DFT results

With r2SCAN with HSE06 band edges, we obtain for a fluorine-for-oxygen substitution in Ge(SeO3)2 [P2_1/c, monoclinic] (crystallographic site 4e, x/a = 0.29, y/b = 0.71, z/c = 0.59) an emission width at 300 K (electron capture at charge +1) of 0.88 eV.